Nb₃AgF₁₈ (R3̄, No. 148) | r2SCAN+rVV10 | cell volume (hexagonal axes, Z = 6): 1774 Å³ | volume per atom: 13.44 Å³
BaNaAs (P6̄2m, No. 189) | GGA-PBEsol | cell volume: 266.1 Å³ | number of formula units Z: 3
ordered Cd₀.₅Hg₀.₅Se (P3m1, No. 156) | Stillinger-Weber (force field) | cell volume: 111.7 Å³ | number of atoms in the cell: 4 | volume per atom: 27.92 Å³
Cs6O2ClBr (Cmmm) | WC | cell volume: 700.9 Å³ | number of formula units Z: 2
Al₂PtNb (I4̄m2, No. 119) | GGA-PBEsol | cell volume (Z = 2): 123.5 Å³
Pb₆SSe₅ (P2/m, No. 10) | GGA-PBE | cell volume (Z = 1): 354.4 Å³
WZrO₅ (Pm, No. 6) | r2SCAN meta-GGA | cell volume: 95.33 Å³ | number of formula units Z: 1 | volume per atom: 13.62 Å³
Cu₈AgB₈C₃₁N₃₂ (Cm, No. 8) | r2SCANh | cell volume: 2544 Å³ | number of formula units Z: 2 | volume per atom: 15.90 Å³
Ti₃P (Pm3̄n, No. 223) | TM | cell volume (Z = 2): 116.9 Å³
AlLiRb₂H₆ (P3̄m1, No. 164) | r2SCAN meta-GGA | cell volume (Z = 1): 145.6 Å³
InB₃N₂P₂ (Pm, No. 6) | PET-MAD-S 1.6 (machine-learned potential) | cell volume (Z = 1): 121.9 Å³
rocksalt magnesium sulfide | r2SCAN meta-GGA | cell volume: 140.8 Å³ | number of atoms in the cell: 8